Calculated properties

compound  symmetry  functional  result
CaSnSiO$_5$  C2/c  SCAN  cell volume V (Z = 4) 389.8 Å³
La$_2$Fe$_3$Ge$_5$  C2/m  DFT (r2SCAN)  cell volume (Z = 4) 731.6 Å³
TiTaP  Pnma  DFT (r2SCAN)  unit cell volume (12 atoms) 184.4 Å³; volume per atom 15.37 Å³
KLiMgTe$_2$  I$\bar{4}$m2  optB86b-vdW  volume of the conventional unit cell 304.1 Å³; number of atoms in the cell 10